Q: What does DFT-PBE give for MnP-type NiSi (space group No. 62)?
A: The volume of the unit cell is 97.82 Å³ and the number of formula units Z is 4.

Q: What does DFT (LDA) give for Ti3PbO (space group No. 221) (remark: doubtful)?
A: The volume of the conventional unit cell is 71.40 Å³ and the number of formula units Z is 1.

Task: estimate the DFT-PBEsol result for Mg2ZnPb2 (space group No. 13).
Answer: unit cell volume (10 atoms) 250.4 Å³

Q: What does PET-OMat-S (machine-learned potential) give for TaMoN (space group No. 156)?
A: The cell volume (Z = 1) is 38.98 Å³.

Task: estimate the DFT-r2SCAN result for MnCoIn (space group I4mm).
Answer: volume of the unit cell 91.04 Å³ and number of formula units Z 2

Task: estimate the r²SCAN+rVV10 result for Nd3TaO7 (space group No. 63).
Answer: unit-cell volume 624.4 Å³ and number of formula units Z 4

Q: What does rMS-RPBEl give for Ca2LaY (space group P4mm)?
A: The unit cell volume is 161.2 Å³ and the number of formula units Z is 1.

Task: estimate the DFT-PBE result for Co2CSe (space group Pmn21).
Answer: volume of the unit cell 95.95 Å³, number of formula units Z 2 and volume per atom 11.99 Å³

Task: estimate the DFT-r2SCAN result for Sc6Pd7Al17 (space group No. 225).
Answer: conventional cell volume 1945 Å³ and number of formula units Z 4

Q: What does DFT-r2SCAN give for face-centered cubic Zr?
A: The cell volume (4 atoms) is 93.47 Å³.

Q: What does DFT-r2SCAN give for La2PdAl4Ge2 (space group No. 139)?
A: The unit cell volume is 377.8 Å³ and the number of atoms in the cell is 18.

Q: What does DFT-r2SCAN give for Ba2Rh4Sn3Sb (space group No. 115)?
A: The unit cell volume (10 atoms) is 233.2 Å³.

Task: estimate the MACE-MPA-0+D3(BJ) (machine-learned potential) result for Al2GaB3N3As3 (space group No. 189) (remark: doubtful: it relaxed to a cell whose proportions differ from the given one's by over 8%).
Answer: unit-cell volume 170.5 Å³, number of formula units Z 1 and volume per atom 14.21 Å³

Task: estimate the DFT-r2SCAN result for Sr2CdReO6 (space group No. 12).
Answer: unit cell volume 272.6 Å³ and number of atoms in the cell 20

Q: What does mBEEF give for Ta2TiIr (space group No. 225)?
A: The volume of the conventional unit cell (Z = 4) is 251.1 Å³ and the volume per atom is 15.70 Å³.

Task: estimate the DFT-PBEsol result for Ni2AuAl4 (space group No. 166).
Answer: cell volume V (hexagonal axes, 21 atoms) 324.0 Å³